According to r2SCAN+rVV10 shifted to the HSE06 gap, Ga2Br2Cl [P-1] has a refractive index n at 24° from [010] (λ = 589 nm) of 2.16, a RI at 589 nm (vibration direction 33° from a) of 2.31 and a refractive index at 589 nm approximately along c* of 2.71.
At the r2SCAN shifted to the HSE06 gap level, Y2Sc4S9 [P-3c1, No. 165] shows a refractive index at 589 nm (E ⊥ c) of 2.70 and a refractive index along the c axis at 589 nm of 2.71.
According to r2SCAN shifted to the HSE06 gap, GaNb2F11 [Ibam, No. 72] has an a-axis refractive index at 589 nm of 1.62, a refractive index at 589 nm for light polarized along b of 1.70 and a refractive index along the c axis at 589 nm of 1.69.
At the r2SCAN+rVV10 shifted to the HSE06 gap level, RbZnSbCl6 [P312, No. 149] shows a refractive index at 589 nm (E ⊥ c) of 1.95 and a refractive index along the c axis at 589 nm of 1.90.
At the r2SCAN shifted to the HSE06 gap level, Dy3CuSnS7 [P63, No. 173] shows a refractive index at 589 nm (E ⊥ c) of 2.79 and a refractive index along the c axis at 589 nm of 2.76.
According to r2SCAN shifted to the HSE06 gap, ZrNbO4 [Cmmm, No. 65] has an a-axis refractive index at 589 nm of 3.46, a refractive index at 589 nm for light polarized along b of 2.43 and a refractive index along the c axis at 589 nm of 0.83.
According to r2SCAN shifted to the HSE06 gap, NaCu2CmF8 [I422, No. 97] has a refractive index at 589 nm (E ⊥ c) of 1.55 and a refractive index along the c axis at 589 nm of 1.59.
According to r2SCAN+U shifted to the HSE06 gap, Na4LiFeF8 [Cmmm] has an a-axis refractive index at 589 nm of 1.37, a refractive index at 589 nm for light polarized along b of 1.36 and a refractive index along the c axis at 589 nm of 1.38.
At the r2SCAN shifted to the HSE06 gap level, SmMoO4F [P21/c, No. 14] shows a refractive index n for 589 nm light polarised at 31° to the c axis of 1.94, a RI at 589 nm (vibration direction 54° from a) of 1.99 and a refractive index at 589 nm for light polarized along b of 2.00.
At the r2SCAN+rVV10 shifted to the HSE06 gap level, C6H8N10 [P21/c] shows a refractive index n for 589 nm light polarised at 37° to the c axis of 1.55, a refractive index at 589 nm for light polarized along b of 1.91 and a RI at 589 nm (vibration direction 51° from a) of 2.03.
According to r2SCAN shifted to the HSE06 gap, distrontium cuprate (Sr2CuO3) [Immm, No. 71] has an a-axis refractive index at 589 nm of 1.88, a refractive index at 589 nm for light polarized along b of 2.79 and a refractive index along the c axis at 589 nm of 2.03.
According to r2SCAN+rVV10 shifted to the HSE06 gap, BaAgTeCl [P4/nmm, No. 129] has a refractive index at 589 nm (E ⊥ c) of 2.75 and a refractive index along the c axis at 589 nm of 2.53.
According to r2SCAN+U shifted to the HSE06 gap, FeRhTeO6 [P42nm, No. 102] has a refractive index at 589 nm (E ⊥ c) of 2.45 and a refractive index along the c axis at 589 nm of 2.68.
At the r2SCAN+rVV10 shifted to the HSE06 gap level, CH6BeBr3P [Pc, No. 7] shows a refractive index at 589 nm for light polarized along b of 1.78, a refractive index n for 589 nm light polarised at 11° to the c axis of 1.79 and a RI at 589 nm (vibration direction 32° from a) of 1.79.
According to r2SCAN+rVV10 shifted to the HSE06 gap, Rb2LiAlSb2 [Ibam, No. 72] has an a-axis refractive index at 589 nm of 3.40, a refractive index at 589 nm for light polarized along b of 3.10 and a refractive index along the c axis at 589 nm of 3.52.
According to r2SCAN+rVV10 shifted to the HSE06 gap, Ba5Ga2Se8 [Cmce, No. 64] has an a-axis refractive index at 589 nm of 2.56, a refractive index at 589 nm for light polarized along b of 2.50 and a refractive index along the c axis at 589 nm of 2.53.
According to r2SCAN shifted to the HSE06 gap, La2MgNbO6 [R-3, No. 148] has a refractive index at 589 nm (E ⊥ c) of 2.41 and a refractive index along the c axis at 589 nm of 2.54.
According to r2SCAN+rVV10 shifted to the HSE06 gap, C18H20Cd2N10O12 [P-1, No. 2] has a refractive index n for 589 nm light polarised at 39° to the c axis of 1.57, a refractive index n at 38° from [010] (λ = 589 nm) of 1.83 and a refractive index n for 589 nm light polarised at 52° to the c axis of 1.86.
At the r2SCAN+rVV10 shifted to the HSE06 gap level, CmHBr2 [P63/mmc, No. 194] shows a refractive index at 589 nm (E ⊥ c) of 2.17 and a refractive index along the c axis at 589 nm of 2.08.
According to r2SCAN+rVV10 shifted to the HSE06 gap, Cs3NbCl7 [P4/mbm, No. 127] has a refractive index at 589 nm (E ⊥ c) of 1.79 and a refractive index along the c axis at 589 nm of 1.81.
At the r2SCAN+rVV10 shifted to the HSE06 gap level, Ba2CaS3 [Immm, No. 71] shows an a-axis refractive index at 589 nm of 2.21, a refractive index at 589 nm for light polarized along b of 2.21 and a refractive index along the c axis at 589 nm of 2.22.
At the r2SCAN shifted to the HSE06 gap level, AgBiMo2O8 [I-4m2, No. 119] shows a refractive index at 589 nm (E ⊥ c) of 2.17 and a refractive index along the c axis at 589 nm of 2.33.
At the r2SCAN+rVV10 shifted to the HSE06 gap level, Ca11GaSb9 [Iba2, No. 45] shows an a-axis refractive index at 589 nm of 4.39, a refractive index at 589 nm for light polarized along b of 5.23 and a refractive index along the c axis at 589 nm of 4.30.
At the r2SCAN shifted to the HSE06 gap level, SnB4O7 [Pmn21] shows an a-axis refractive index at 589 nm of 1.96, a refractive index at 589 nm for light polarized along b of 1.94 and a refractive index along the c axis at 589 nm of 1.93.
At the r2SCAN shifted to the HSE06 gap level, NaBi(SeO4)2 [C2/m, No. 12] shows a RI at 589 nm (vibration direction 12° from a) of 1.83, a refractive index at 589 nm for light polarized along b of 1.84 and a refractive index n for 589 nm light polarised at 12° to the c axis of 1.88.
At the r2SCAN+rVV10 shifted to the HSE06 gap level, Np2BrCl5 [Pm] shows a RI at 589 nm (vibration direction 3° from a) of 1.96, a refractive index at 589 nm approximately along c* of 1.97 and a refractive index at 589 nm for light polarized along b of 2.02.
At the r2SCAN shifted to the HSE06 gap level, Ag2V2O7 [C2/c] shows an index of refraction for 589 nm light polarized perpendicular to the bc-plane of 2.16, a refractive index at 589 nm for light polarized along b of 5.94 and a refractive index along the c axis at 589 nm of 4.47.
According to r2SCAN+U shifted to the HSE06 gap, LiAc3Co2O9 [P-3m1, No. 164] has a refractive index at 589 nm (E ⊥ c) of 2.77 and a refractive index along the c axis at 589 nm of 2.79.
According to r2SCAN shifted to the HSE06 gap, Ca2CeO4 [Pbam] has an a-axis refractive index at 589 nm of 1.97, a refractive index at 589 nm for light polarized along b of 2.02 and a refractive index along the c axis at 589 nm of 2.01.
According to r2SCAN shifted to the HSE06 gap, NaMgGaF6 [P-31c] has a refractive index at 589 nm (E ⊥ c) of 1.39 and a refractive index along the c axis at 589 nm of 1.37.
According to r2SCAN+U shifted to the HSE06 gap, A-phase vanadium dioxide [P4/ncc, No. 130] has a refractive index at 589 nm (E ⊥ c) of 2.67 and a refractive index along the c axis at 589 nm of 2.26. In experiments on VO2 (P21/c), the refractive index is 2.59.